Crystal & Space group & System & Functional & Lattice thermal conductivity [W/(m·K)] & Lattice thermal conductivity κ_pure of isotopically pure material [W/(m·K)] & κph with boundary scattering for 100 nm grains [W/(m·K)] & Lattice contribution to the thermal diffusivity [mm²/s] & Constant-volume heat capacity [MJ/(m³ K)] & Heat-capacity-weighted anharmonic phonon linewidth as a percentage of frequency \\
\hline
MnGa₂Se₂S₂ & No. 1 & at T = 300 K & r²SCAN & 8.4 & 8.6 & 4.0 & 5.2 & 1.62 & 1.1 \\